Simulation summary

HSE06 with spin–orbit coupling gives electron carriers in ZnCu$_{2}$O$_{4}$ (I4$_{1}$/amd, tetragonal) a Seebeck coefficient S at T = 900 K and doping concentration 1e+18 cm⁻³ of -797 μV K⁻¹, a Seebeck coefficient S at T = 900 K and doping concentration 1e+19 cm⁻³ of -599 μV K⁻¹, a Seebeck coefficient S at T = 900 K and doping concentration 1e+20 cm⁻³ of -401 μV K⁻¹ and a Seebeck coefficient S at T = 900 K and doping concentration 1e+21 cm⁻³ of -207 μV K⁻¹.

When MgTe (phase not stated) is measured, the zone-centre TO phonon is 235 cm⁻¹ (300 K, Raman spectroscopy). r2SCAN predicts that zinc-blende magnesium telluride (remark: without LO-TO splitting) has a top zone-centre optical mode of 239 cm^-1.

r2SCAN+rVV10 predicts that NiNbTeSe (Pmna, orthorhombic) has a L* of 71, a CIE a* of -1, a b* value of 2 and a C* (CIELAB color) of 3.

r2SCAN+rVV10 shifted to the HSE06 gap predicts that PrCeNa$_{2}$Se$_{4}$ (P2/m, monoclinic) (remark: 4f levels left out) has a calculated absorption threshold measured from the band-gap energy of 0.19 eV, a lowest photon energy with direct absorption coefficient α$_{dir}$ ≥ 10 μm⁻¹ of 4.74 eV, an optical absorption coefficient for vertical transitions at a wavelength of 589 nm of 0.00 per μm and a theoretical maximum power conversion efficiency of a 0.5 μm thick solar cell from direct absorption of 4.6 %.

r2SCAN gives Al$_{2}$CaSiN$_{4}$ (Pmn2$_{1}$, orthorhombic) a hull distance of 91 meV atom⁻¹, a cohesive energy of 5.60 eV atom⁻¹ and a D$_{calc}$ of 3.23 g cm⁻³.

r2SCAN predicts that AlZnCuY (F$\bar{4}$3m, cubic) has a N(E$_{F}$) of 0.25 per eV per atom.

r2SCAN predicts that Ga$_{2}$Mo$_{2}$C (P6$_{3}$/mmc, hexagonal) has a volume per atom of 14 Å³ per atom.

r2SCAN+rVV10 with HSE06 band edges predicts that interstitial Se in MgZnSe2 (P-4m2) (in the growth that favours it most) (remark: further charges may be stable) has a defect formation energy E^f for a mid-gap Fermi level of 1.58 eV.

PBEsol+DMFT gives a neutral vacancy on the gallium sublattice (VGa) in GaAu$_{2}$Mn (Fm$\bar{3}$m, cubic) (32-atom cell) a largest screened d-shell local moment in the paramagnetic phase of 3.877 Bohr magnetons and a largest instantaneous d-shell magnetic moment of 3.958 Bohr magnetons.

r2SCAN predicts that the (100) surface of Heusler InTiNi$_{2}$ (outermost layer half a plane of Ni, subsurface TiIn) has a WF of 4.3 eV.

r2SCAN gives Ag$_{2}$NbZrGe$_{4}$ (P4mm, tetragonal) an average atomic basin volume of zirconium from Bader analysis of 14.5 Å³, an average atomic basin volume of niobium from Bader analysis of 15.5 Å³, an average atomic basin volume of silver from Bader analysis of 16.8 Å³ and an average atomic basin volume of germanium from Bader analysis of 18.9 Å³.

r2SCAN+rVV10 gives C$_{15}$H$_{10}$BBrF$_{2}$N$_{2}$ (P$\bar{1}$, triclinic) an energy separation ΔE to the next valence band of 0.03 eV.

r2SCAN gives Zn3Ga2 (R-3m) a mean Bader effective charge Q$_{B}$ of Zn of 0.01 e and a mean Bader effective charge Q$_{B}$ of Ga of -0.01 e.

PBEsol predicts that B3P2Sb (Imm2) has a volume per atom of 13 Å³ per atom.

r2SCAN gives In$_{3}$Pd$_{4}$Zr$_{2}$ (P$\bar{3}$m1, trigonal) (remark: metallic, and in good metals electrons carry most of the heat) a B/G ratio of 4.91, a speed of sound (longitudinal) of 4.16 km/s, a transverse elastic wave velocity v$_{t}$ of 1.66 km/s, an average elastic wave velocity v$_{m}$ of 1.89 km/s, a θ$_{D}$ of 212 K and a minimal lattice thermal conductivity (k$_{min}$) of 0.60 W/(m K).

r2SCAN gives Ni$_{4}$Ca$_{2}$SbAs$_{3}$ (P$\bar{4}$m2, tetragonal) a N(E$_{F}$) of 0.57 per eV per atom.